First-principles data

At the DFT-r2SCAN level, Fe2RhAu (Pmmm) shows a calculated band gap with SOC of 0.00 eV.

According to DFT-r2SCAN, C on O's site next to S on O's site in beta-Ga2O3 (C2/m) (remark: C_O–S_O(+4) may not be converged; the host may rearrange around C_O–S_O(+4)) has a metastable transition level ε(5+/4+) measured from the VBM of 0.04 eV and a metastable transition level ε(4+/3+) measured from the VBM of 0.58 eV.